First-principles data

## AcNa3Sb2Se6 (space group C2/m)
HSE06 results
calculated least direct gap: 2.39 eV
calculated band gap with spin-orbit coupling: 2.06 eV
calculated least direct gap with spin-orbit coupling: 2.29 eV

## RbFeP2O7 (rubidium iron pyrophosphate) (space group P2_1/c)
r2SCAN+U results
calculated least direct gap: 2.86 eV